r2SCAN meta-GGA run on NaScS2 (space group R-3m), 300 K finished: phononic part of the thermal conductivity for heat flow along the crystallographic a axis = 8.1 W m-1 K-1, κ_L,b = 8.1 W m-1 K-1, κ_lat (c axis) = 3.2 W m-1 K-1
G0W0+BSE run on RbBrF (space group I4/mmm) finished: E_B of the lowest-lying direct exciton = 2.671 eV, refractive index at 589 nm including excitonic effects = 1.629
r2SCAN meta-GGA run on V3SeCl7 (space group P3m1) finished: largest site-resolved magnetic moment = 1.75 Bohr magnetons, magnetisation μ_0M = 0.00 T, E(lowest non-FM order) − E(FM) = -3 meV per magnetic atom
r²SCAN with HSE06 band edges run on Ba3(VO)2(PO4)4 (space group P-1), O self-interstitial (O_i) finished: unpaired electron number in the q = +2 state = 0.00, unpaired electron number in the q = +1 state = 1, unpaired electron number in the q = 0 state = 0.00, unpaired electron number in the q = -2 state = 0.00
r2SCAN meta-GGA run on Ti8In2Sb (space group C2/m) finished: ⟨V_Bader⟩(Ti) = 15.1 Å^3, ⟨V_Bader⟩(In) = 26.0 Å^3, ⟨V_Bader⟩(Sb) = 28.5 Å^3
r²SCAN+U run on lithium nickel phosphate (LiNiPO4) (space group Pnma) finished: nickel 3d occupation number per atom = 8.2, DOS-weighted average of E − E_VBM over occupied Ni 3d states = -2.19 eV, phosphorus 3p occupation number per atom = 1.0, DOS-weighted average of E − E_VBM over occupied P 3p states = -5.37 eV, oxygen 2p occupation number per atom = 5.1, DOS-weighted average of E − E_VBM over occupied O 2p states = -3.12 eV
r²SCAN+U run on Rb2CrF5 (space group Pnma), (101) slab, outermost layer Rb, subsurface 2 F, from the bulk band edges finished: surface ionization energy = 5.6 eV
r²SCAN+rVV10 run on F-43m BP(110) covered by Pnnm CuSe2(010) (remark: this method failed a lab check: work of separation) finished: W_sep = 0.985 J/m²